Simulation summary

At the DFT (r2SCAN) level, tetragonal TiSn2O4 (P4_2/mbc, tetragonal) shows an electron self-trapping energy of 0.31 eV and an energy of the self-trapped electron level below the conduction band edge of 0.98 eV.
According to DFT (r2SCAN), monoclinic Tl2WO6 (P2/c, monoclinic) (remark: no self-trapped carrier was found) has an electron self-trapping energy of 0.00 eV.